Task: estimate the rev-vdW-DF2 result for Hg5Te2I2 [C2/m].
Answer: theoretical E$_g$^dir 0.47 eV

Q: What does HSE06 give for VO$_2$F [Cc]?
A: The theoretical E$_g$^dir is 3.53 eV.

Task: estimate the PBE result for Cr$_3$Cs$_2$Se$_4$ [Fmm2].
Answer: theoretical E$_g$^dir 0.51 eV

Q: What does HSE06 give for WTaLiO$_6$ [P4$_2$nm]?
A: The theoretical E$_g$^dir is 3.25 eV and the theoretical band gap with SOC is 3.25 eV.

Q: What does HSE06 give for BeNa$_2$SiO$_4$ [I$\bar{4}$]?
A: The theoretical E$_g$^dir is 6.85 eV and the mass density is 2.89 g/cm3.

Task: estimate the HSE06 result for Pd$_3$Rb$_2$S$_4$ [Fmmm].
Answer: theoretical E$_g$^dir 2.32 eV

Task: estimate the HSE06 result for Zr$_2$Ba$_3$Te$_2$S$_5$ [I4/mmm].
Answer: theoretical E$_g$^dir 0.90 eV

Task: estimate the r²SCAN+rVV10 result for Pt$_3$Cs$_2$S$_4$ [Fmmm].
Answer: theoretical E$_g$^dir 1.88 eV

Task: estimate the r2SCAN result for Fe$_2$Cs$_2$O$_3$Se [Pnc2].
Answer: theoretical E$_g$^dir 2.34 eV

Q: What does HSE06 give for AlBeLiO$_3$ [P6$_3$mc]?
A: The theoretical E$_g$^dir is 8.85 eV.

Task: estimate the PBE0 result for AlScCO [P6$_3$mc].
Answer: theoretical E$_g$^dir 4.19 eV and mass density 3.60 g/cm3

Task: estimate the r²SCAN+rVV10 result for V4S9I4 [P4/nmm].
Answer: theoretical E$_g$^dir 0.99 eV